Simulation summary

formula & symmetry & case & method & remark & result \\
\hline
Mg2NiTa2O8 (001) & C2/c & top layer O, then 2 O & r2SCAN+U & - & energy of the lowest unoccupied surface state below the CBM 0.60 eV; tensile surface stress τ averaged over in-plane directions 2.5 N/m \\
LaPtBN & P4/nmm & Zr-for-La substitution, 1-in-8 replacement & r2SCAN+SOC & - & substitution energy E_sub 1.37 eV \\
La5BiSb4 & Immm & - & r2SCAN+rVV10 & - & wavelength of the dip in reflectivity 650 nm; reflectance at the dip minimum 35 % \\
AgCdInSe3 & Cm & - & r2SCAN+rVV10 & - & minimum In–Se interatomic distance 2.55 Å; minimum Ag–Se interatomic distance 2.61 Å; minimum Cd–Se interatomic distance 2.61 Å \\
Ti2Pt2Ni2InAl & P-4m2 & +1% [001] uniaxial strain, lateral dimensions fixed & r2SCAN & - & density of states N(E) averaged over approximately EF ± 0.2 eV 0.770 states/eV per atom \\
CoPtIrO6 & P-31c & - & r2SCAN+U & - & principal EFG component Vzz at the Co site 10.1 ×10²¹ V/m²; asymmetry parameter of the electric field gradient at Co 0.00; magnitude of the Co quadrupole coupling constant 103 MHz; frequency of the uppermost Co NQR line 22.0 MHz; principal EFG component Vzz at the O site -9.63 ×10²¹ V/m²; asymmetry parameter of the electric field gradient at O 0.43 \\
Ba4Cu2O7 & P21/c & - & r2SCAN & - & minimum Cu–O interatomic distance 1.81 Å; minimum Ba–O interatomic distance 2.65 Å \\
SrAl4O7 (strontium dialuminate) & C2/c & - & r2SCAN & - & net magnetization 0.00 Bohr magnetons per atom \\
CsBeVS3 & C2221 & - & r2SCAN & the magnetic order is undecided & net magnetization 0.33 Bohr magnetons per atom \\
KICl2 (potassium dichloroiodate) & R-3m & neutral interstitial H atom, 28-atom host supercell & r2SCAN+rVV10 & - & computed widest DOS gap near the Fermi level EF 1.123 eV; computed electronic gap between occupied and empty levels 1.123 eV \\
Bi3CmO6 & R3 & - & r2SCAN & - & E above hull 50 meV atom⁻¹; cohesive energy 4.55 eV/atom; mass density 9.93 g/cm^3; total moment μ_tot 7 μB per formula unit; energy of formation including the spin-orbit interaction -1.646 eV/atom \\
Ta2Rh5Ga & Pbam & - & r2SCAN & - & DOS at EF with SOC 0.13 per eV per atom \\